Simulation summary

orthorhombic IrY₃ (space group Pnma, #62) was studied in PBEsol, where its conventional cell volume (Z = 4) equals 416.0 Å³ and its volume per atom equals 26.00 Å³.
Within PET-MAD-S 1.6 (machine-learned potential), zinc-blende GaP is found to have a conventional cell volume (8 atoms) of 161.7 Å³.